{"formula": "orthorhombic V6Cr5Ga", "sg": "Immm", "xc": "r²SCAN", "net moment [μB/formula unit]": 0.54}
{"formula": "tetragonal Co4Ni", "sg": "I4/m", "xc": "r2SCAN+rVV10", "net moment [μB/formula unit]": 8.05}
{"formula": "tetragonal UNBr", "sg": "P4/nmm", "xc": "GGA-PBEsol", "net moment [μB/formula unit]": 2.00}
{"formula": "AsOBr", "sg": "C2", "xc": "r2SCAN+D4", "net moment [μB/formula unit]": 0.00}